Simulation summary

1. I4/mmm Sr4P2O(101) on R-3m Bi2Te2S(0001): r2SCAN+rVV10 work of separation per unit area 0.60 J/m², closest atomic contact across the interface 2.52 angstrom
2. Cu9O2(SeO3)4Cl6 (P1): r2SCAN+U ΔE_hull 2 meV per atom, crystal density 4.14 g/cm^3
3. Ca2 Cu1 In1 P2 (#187): DFT (PBEsol) E_form -0.5 eV/atom
4. Ir2 Mg3 Si3 (#62), 193Ir Mössbauer spectrum: r2SCAN meta-GGA Ir isomer shift δ (vs. Ir metal) 1.23 mm/s
5. Cl12 Ge1 Sn5 (#12): r2SCAN+rVV10 E_form -1.1 eV/atom
6. Am1 H6 N3 Rb1 (#15): r2SCAN meta-GGA Fermi-level DOS including spin-orbit effects 0.23 per eV per atom
7. Rh2 V1 W1 (#123): r2SCAN meta-GGA E_form -0.3 eV/atom
8. Ag1 Al1 Cd2 S4 (#121): Boltzmann equation in r2SCAN+rVV10 wave-like tunneling fraction of the lattice thermal conductivity at 300 K from the Boltzmann transport equation with r2SCAN 4.57 %, ratio of maximum to minimum directional lattice thermal conductivity at 300 K from the Boltzmann transport equation with the r2SCAN functional 1.06, r2SCAN BTE phonon thermal conductivity κ_ph in the direction of poorest heat conduction at 300 K 1.89 W/m-K, mean relative phonon linewidth at 300 K (BTE, r2SCAN) 2.55 %, directionally averaged lattice thermal conductivity κ_L at 300 K from the r2SCAN phonon BTE 1.97 W/m-K
9. Eu1 Ga2 O8 Si2 (#147): HSE06 hybrid DFT calculated smallest direct gap 2.17 eV
10. Al4 Ba6 O15 Sc2 (#13), Mg atom occupying an Al lattice site (Mg_Al), Wyckoff site 4g, x = 0.25, y = 0.25, z = 0.05, growth conditions minimizing the defect's E_form: r2SCAN with HSE06 band edges (remark: further charges may be stable) ΔE_f(q = +1) with the Fermi energy at the VBM 1.59 eV, ΔE_f(q = 0) with the Fermi energy at the VBM 1.08 eV, ΔE_f(q = -1) with the Fermi energy at the VBM 2.24 eV
11. Au8InAl2 (C2/m): r2SCAN meta-GGA calculated band gap E_g 0.0 eV
12. In1 Pt9 Sb2 (#123): r2SCAN meta-GGA minimum Pt–Sb interatomic distance 2.80 angstrom, Pt–Pt nearest-neighbor distance 2.83 angstrom, minimum Pt–In interatomic distance 2.86 angstrom
13. S5 Sn4 (#87): r2SCAN+rVV10 volume per atom 24 A^3/atom
14. Hg1 Rb1 Sn1 Te3 (#63): r2SCAN+rVV10 ħω_p 2.18 eV, rms Fermi velocity ⟨v_F²⟩^(1/2) 3.89 ×10⁵ m/s, ρ_0 × λ 43.3 ×10⁻¹⁶ Ω m², min. plasma freq. 1.39 eV, max. plasma freq. 2.52 eV, best-axis ρλ 32.0 ×10⁻¹⁶ Ω m²
15. Ga1 Rb1 Sn1 Te3 (#63): r2SCAN+rVV10 Rb 4p PDOS per atom integrated over occupied states 6.0, rubidium 4p band centre (filled states only, Fermi level at zero) -12.01 eV, Ga 4s PDOS per atom integrated over occupied states 1.2, gallium 4s band centre (filled states only, Fermi level at zero) -7.33 eV, Ga 4p PDOS per atom integrated over occupied states 1.9, Sn 5s PDOS per atom integrated over occupied states 1.9
16. Na1 O4 P1 Pt1 (#140): r2SCAN meta-GGA (remark: doubtful) electron band mass 2.01 m0
17. HfN (hafnium nitride) (#194): r2SCAN meta-GGA Fermi-level DOS including spin-orbit effects 0.10 per eV per atom, E_coh (SOC) 7.32 eV/atom; vs experiment: HfN (NaCl type, Fm-3m): cohesive energy = 7.99 eV per atom
18. Zr-umbite (K2ZrSi3O9·H2O): r2SCAN meta-GGA net spin moment 0.0 μB per atom
19. Co1 F6 Ga1 Na1 (#163): HSE06 hybrid DFT calculated smallest direct gap 5.14 eV
20. As1 K3 S11 Ta2 (#9): r2SCAN shifted to the HSE06 gap static refractive index n(0) 2.35, ion-clamped dielectric constant 5.50, index of refraction at 589 nm 2.52, long-wavelength Δn 0.210, birefringence at 589 nm 0.288, Abbe number (ν_d) 8.3
21. orthorhombic PrFeO3: r2SCAN+U (remark: 4f levels left out) ΔE_hull 0.0 meV per atom, crystal density 6.73 g/cm^3, net magnetic moment excluding 4f moments 0.00 μB per formula unit; vs experiment: density = 6.82 g/cm³ (single crystal, X-ray density, X-ray diffraction)
22. O6 Sc1 W1 Y1 (#163): HSE06 hybrid DFT calculated band gap E_g 4.8 eV
23. Co1 Hf1 Rh1 Sc1 (#216): r2SCAN meta-GGA minimum Hf–Co interatomic distance 2.77 angstrom, minimum Sc–Co interatomic distance 2.77 angstrom, minimum Sc–Rh interatomic distance 2.77 angstrom
24. Fe6 Hf5 Ta1 (#65): r2SCAN meta-GGA incompressibility 167 GPa